| Compound | Symmetry | Theory | Remark | Result |
|---|---|---|---|---|
| Sr2ZrTiO6 | P4mm, #99 | rigid-ion Morse (force field) | doubtful | volume of the conventional unit cell 132.1 Å³; number of formula units Z 1 |
| BaTiS3 | Pnma | r2SCANh | - | volume of the conventional unit cell 471.4 Å³; number of formula units Z 4 |
| SrHCl3 | P21/c, #14 | r²SCAN | - | conventional cell volume (Z = 4) 478.8 Å³; volume per atom 23.94 Å³ |
| Y4RuAl | C2/c, #15 | r²SCAN | - | unit-cell volume 648.2 Å³; number of formula units Z 4 |
| Li2Y2USe6 | C2/m, #12 | r2SCAN+rVV10 | - | volume of the conventional unit cell (Z = 2) 554.0 Å³ |
| CaSi2 | P4332, #212 | HSE | - | cell volume 257.7 Å³; number of atoms in the cell 12 |
| Ti2MoAu | P4/mmm, #123 | PET-OMAD-S (machine-learned potential) | - | volume of the conventional unit cell 63.25 Å³; number of atoms in the cell 4 |
| TiMoSi4 | P4/mmm, #123 | r²SCAN | - | conventional cell volume (Z = 1) 81.96 Å³ |